| Compound | Symmetry | Functional | Unit-cell volume [Å³] | Number of atoms in the cell |
|---|---|---|---|---|
| Zr6IrZn5 | Cmmm | r2SCAN meta-GGA | 437.5 | 24 |